Calculated properties

PET-OMAD-S (machine-learned potential) gives Mg3La3Ir2Au in P-62m a cell volume (Z = 1) of 202.7 Å³ and a volume per atom of 22.52 Å³.
r2SCAN predicts that Cd6BeCoCr16S32 in Pmm2 has a unit cell volume of 1051 Å³ and a number of formula units Z of 1.